First-principles data

CdInPS [P3m1, No. 156], temperature: 300 / Boltzmann equation in PET-MAD, on a structure that the potential relaxed and DFT didn't / mean phonon thermal conductivity κph at 300 K from the Peierls-Boltzmann equation with a learned interatomic potential: 18.70 W/(m K) / lattice thermal conductivity along the most conductive direction at 300 K from the Boltzmann transport equation with a machine-learned potential: 18.96 W/(m K) / lattice thermal conductivity along the least conductive direction at 300 K (BTE, machine-learned potential): 18.19 W/(m K) / κL anisotropy (max/min) at 300 K from the phonon BTE with an ML potential: 1.04 / MLIP-BTE average κ_lat at 300 K with no isotope scattering: 19.29 W/(m K) / mean relative phonon linewidth at 300 K (BTE, machine-learning potential): 0.67 %
NaF [Fm-3m, No. 225], temperature: 300 / Boltzmann equation in PET-MAD, on a structure that the potential relaxed and DFT didn't / mean phonon thermal conductivity κph at 300 K from the Peierls-Boltzmann equation with a learned interatomic potential: 19.73 W/(m K) / lattice thermal conductivity along the most conductive direction at 300 K from the Boltzmann transport equation with a machine-learned potential: 19.73 W/(m K) / lattice thermal conductivity along the least conductive direction at 300 K (BTE, machine-learned potential): 19.73 W/(m K) / κL anisotropy (max/min) at 300 K from the phonon BTE with an ML potential: 1.00 / MLIP-BTE average κ_lat at 300 K with no isotope scattering: 19.73 W/(m K) / mean relative phonon linewidth at 300 K (BTE, machine-learning potential): 1.90 %; vs observed: thermal conductivity 21.1 W/(m K) (single crystal, 298 K)
Ti3NiC [Cmcm], temperature: 300 / Boltzmann equation in PET-MAD, on a structure that the potential relaxed and DFT didn't (remark: without scattering by electrons; metallic, and in good metals electrons carry most of the heat; the lattice part leaves out scattering by electrons, so may be too high) / mean phonon thermal conductivity κph at 300 K from the Peierls-Boltzmann equation with a learned interatomic potential: 12.50 W/(m K) / lattice thermal conductivity along the most conductive direction at 300 K from the Boltzmann transport equation with a machine-learned potential: 15.83 W/(m K) / lattice thermal conductivity along the least conductive direction at 300 K (BTE, machine-learned potential): 8.52 W/(m K) / κL anisotropy (max/min) at 300 K from the phonon BTE with an ML potential: 1.86 / MLIP-BTE average κ_lat at 300 K with no isotope scattering: 13.42 W/(m K) / a-axis lattice thermal conductivity at 300 K (BTE, machine-learned potential): 15.83 W/(m K)
AlGe2P [R3m], temperature: 300 / Boltzmann equation in PET-MAD, on a structure that the potential relaxed and DFT didn't / mean phonon thermal conductivity κph at 300 K from the Peierls-Boltzmann equation with a learned interatomic potential: 43.26 W/(m K) / lattice thermal conductivity along the most conductive direction at 300 K from the Boltzmann transport equation with a machine-learned potential: 47.65 W/(m K) / lattice thermal conductivity along the least conductive direction at 300 K (BTE, machine-learned potential): 34.49 W/(m K) / κL anisotropy (max/min) at 300 K from the phonon BTE with an ML potential: 1.38 / MLIP-BTE average κ_lat at 300 K with no isotope scattering: 47.39 W/(m K) / mean relative phonon linewidth at 300 K (BTE, machine-learning potential): 0.40 %
Ag2Pb2Hg2O5 [Pnna], temperature: 300 / Boltzmann equation in PET-MAD, on a structure that the potential relaxed and DFT didn't / mean phonon thermal conductivity κph at 300 K from the Peierls-Boltzmann equation with a learned interatomic potential: 0.90 W/(m K) / lattice thermal conductivity along the most conductive direction at 300 K from the Boltzmann transport equation with a machine-learned potential: 1.08 W/(m K) / lattice thermal conductivity along the least conductive direction at 300 K (BTE, machine-learned potential): 0.55 W/(m K) / κL anisotropy (max/min) at 300 K from the phonon BTE with an ML potential: 1.97 / MLIP-BTE average κ_lat at 300 K with no isotope scattering: 0.90 W/(m K) / mean relative phonon linewidth at 300 K (BTE, machine-learning potential): 3.84 %
Y2ZrO5 [Pnma, No. 62], temperature: 300 / Boltzmann equation in PET-MAD, on a structure that the potential relaxed and DFT didn't / mean phonon thermal conductivity κph at 300 K from the Peierls-Boltzmann equation with a learned interatomic potential: 6.84 W/(m K) / lattice thermal conductivity along the most conductive direction at 300 K from the Boltzmann transport equation with a machine-learned potential: 8.51 W/(m K) / lattice thermal conductivity along the least conductive direction at 300 K (BTE, machine-learned potential): 5.32 W/(m K) / κL anisotropy (max/min) at 300 K from the phonon BTE with an ML potential: 1.60 / MLIP-BTE average κ_lat at 300 K with no isotope scattering: 6.86 W/(m K) / mean relative phonon linewidth at 300 K (BTE, machine-learning potential): 1.98 %
BePd2S3 [P-4m2, No. 115], temperature: 300 / Boltzmann equation in PET-MAD, on a structure that the potential relaxed and DFT didn't / mean phonon thermal conductivity κph at 300 K from the Peierls-Boltzmann equation with a learned interatomic potential: 27.69 W/(m K) / lattice thermal conductivity along the most conductive direction at 300 K from the Boltzmann transport equation with a machine-learned potential: 37.17 W/(m K) / lattice thermal conductivity along the least conductive direction at 300 K (BTE, machine-learned potential): 8.74 W/(m K) / κL anisotropy (max/min) at 300 K from the phonon BTE with an ML potential: 4.25 / MLIP-BTE average κ_lat at 300 K with no isotope scattering: 30.35 W/(m K) / mean relative phonon linewidth at 300 K (BTE, machine-learning potential): 0.35 %
CsAlSiO4 [Pna21, No. 33], temperature: 300 / Boltzmann equation in PET-MAD, on a structure that the potential relaxed and DFT didn't / mean phonon thermal conductivity κph at 300 K from the Peierls-Boltzmann equation with a learned interatomic potential: 1.86 W/(m K) / lattice thermal conductivity along the most conductive direction at 300 K from the Boltzmann transport equation with a machine-learned potential: 2.50 W/(m K) / lattice thermal conductivity along the least conductive direction at 300 K (BTE, machine-learned potential): 0.92 W/(m K) / κL anisotropy (max/min) at 300 K from the phonon BTE with an ML potential: 2.72 / MLIP-BTE average κ_lat at 300 K with no isotope scattering: 1.86 W/(m K) / mean relative phonon linewidth at 300 K (BTE, machine-learning potential): 5.20 %
MgZn3O4 [P-43m], temperature: 300, grain: 20 / Boltzmann equation in PET-MAD, on a structure that the potential relaxed and DFT didn't / mean phonon thermal conductivity κph at 300 K from the Peierls-Boltzmann equation with a learned interatomic potential: 38.75 W/(m K) / lattice thermal conductivity along the most conductive direction at 300 K from the Boltzmann transport equation with a machine-learned potential: 38.75 W/(m K) / lattice thermal conductivity along the least conductive direction at 300 K (BTE, machine-learned potential): 38.75 W/(m K) / κL anisotropy (max/min) at 300 K from the phonon BTE with an ML potential: 1.00 / MLIP-BTE average κ_lat at 300 K with no isotope scattering: 42.32 W/(m K) / mean relative phonon linewidth at 300 K (BTE, machine-learning potential): 0.95 %